Calculated properties

Q: What does r2SCAN meta-GGA give for the (110) surface of GdTl3 (Pm-3m) (ending in half a plane of Tl over GdTl)?
A: The work function is 3.78 eV.

Q: What does r2SCAN meta-GGA give for the (311) surface of Ni3O4 (Fd-3m) (ending in O (out of 3 O) over Ni)?
A: The work function is 5.85 eV.

Q: What does r2SCAN meta-GGA give for the (100) surface of VAuAl (P4/nmm) (ending in half a plane of VAuAl over VAuAl)?
A: The work function is 4.00 eV.

Task: estimate the r2SCAN meta-GGA result for a (021)-oriented AuCa₂N surface (Cmcm, no. 63) (outermost layer CaAu, subsurface N).
Answer: work function 2.86 eV